Within DFT-r2SCAN, orthorhombic Cu<sub>5</sub>NiZn<sub>6</sub> (space group #71) is found to have an interband part of Im ε(ω) at a photon energy of 0.5 eV of 60, an interband part of Im ε(ω) at a photon energy of 0.75 eV of 17, an interband part of Im ε(ω) at a photon energy of 1 eV of 8.7, an interband part of Im ε(ω) at a photon energy of 1.25 eV of 6.3, an interband part of Im ε(ω) at a photon energy of 1.5 eV of 5.5 and an interband part of Im ε(ω) at a photon energy of 2 eV of 6.2.
Within DFT-r2SCAN, tetragonal AgMg<sub>5</sub>Rh (space group #123) is found to have an interband part of Im ε(ω) at a photon energy of 3 eV of 8.0 and an interband part of Im ε(ω) at a photon energy of 5 eV of 2.2.
hexagonal GaNiZr (space group #189) was studied in DFT-r2SCAN, where its interband part of Im ε(ω) at a photon energy of 0.5 eV equals 10, its interband part of Im ε(ω) at a photon energy of 0.75 eV equals 29, its interband part of Im ε(ω) at a photon energy of 1 eV equals 25, its interband part of Im ε(ω) at a photon energy of 1.25 eV equals 28, its interband part of Im ε(ω) at a photon energy of 1.5 eV equals 25 and its interband part of Im ε(ω) at a photon energy of 2 eV equals 33.
Mg7Zn5 (space group C2/m) was studied in DFT-r2SCAN, where its interband part of Im ε(ω) at a photon energy of 3 eV equals 5.9 and its interband part of Im ε(ω) at a photon energy of 5 eV equals 1.1.
Within DFT-r2SCAN, TiWCr (space group I4mm) is found to have an interband part of Im ε(ω) at a photon energy of 3 eV of 24 and an interband part of Im ε(ω) at a photon energy of 5 eV of 16.
Within DFT-r2SCAN, MgIrCuAl (space group F-43m) is found to have an interband part of Im ε(ω) at a photon energy of 0.5 eV of 41, an interband part of Im ε(ω) at a photon energy of 0.75 eV of 53, an interband part of Im ε(ω) at a photon energy of 1 eV of 35, an interband part of Im ε(ω) at a photon energy of 1.25 eV of 19, an interband part of Im ε(ω) at a photon energy of 1.5 eV of 8.6 and an interband part of Im ε(ω) at a photon energy of 2 eV of 8.1.
orthorhombic GaInLa (space group #74) was studied in DFT-r2SCAN, where its interband part of Im ε(ω) at a photon energy of 0.5 eV equals 13, its interband part of Im ε(ω) at a photon energy of 0.75 eV equals 11, its interband part of Im ε(ω) at a photon energy of 1 eV equals 17, its interband part of Im ε(ω) at a photon energy of 1.25 eV equals 28, its interband part of Im ε(ω) at a photon energy of 1.5 eV equals 26 and its interband part of Im ε(ω) at a photon energy of 2 eV equals 14.
Sc5TiCu6 (space group Immm) was studied in DFT-r2SCAN, where its interband part of Im ε(ω) at a photon energy of 3 eV equals 9.0 and its interband part of Im ε(ω) at a photon energy of 5 eV equals 7.5.
Within DFT-r2SCAN, orthorhombic Ca<sub>2</sub>MgZn<sub>2</sub> (space group #65) is found to have an interband part of Im ε(ω) at a photon energy of 0.5 eV of 76, an interband part of Im ε(ω) at a photon energy of 0.75 eV of 61, an interband part of Im ε(ω) at a photon energy of 1 eV of 21, an interband part of Im ε(ω) at a photon energy of 1.25 eV of 14, an interband part of Im ε(ω) at a photon energy of 1.5 eV of 11 and an interband part of Im ε(ω) at a photon energy of 2 eV of 9.4.
Within DFT-r2SCAN, monoclinic Ga<sub>3</sub>La<sub>2</sub>Rh<sub>2</sub> (space group #12) is found to have an interband part of Im ε(ω) at a photon energy of 3 eV of 14 and an interband part of Im ε(ω) at a photon energy of 5 eV of 7.9.
Within DFT-r2SCAN, hexagonal OsPaSn (space group #189) is found to have an interband part of Im ε(ω) at a photon energy of 0.5 eV of 24, an interband part of Im ε(ω) at a photon energy of 0.75 eV of 21, an interband part of Im ε(ω) at a photon energy of 1 eV of 26, an interband part of Im ε(ω) at a photon energy of 1.25 eV of 27, an interband part of Im ε(ω) at a photon energy of 1.5 eV of 23 and an interband part of Im ε(ω) at a photon energy of 2 eV of 24.
Within DFT-r2SCAN, La4Ag3Ga2 (space group P-3m1) is found to have an interband part of Im ε(ω) at a photon energy of 0.5 eV of 77, an interband part of Im ε(ω) at a photon energy of 0.75 eV of 53, an interband part of Im ε(ω) at a photon energy of 1 eV of 34, an interband part of Im ε(ω) at a photon energy of 1.25 eV of 31, an interband part of Im ε(ω) at a photon energy of 1.5 eV of 25 and an interband part of Im ε(ω) at a photon energy of 2 eV of 21.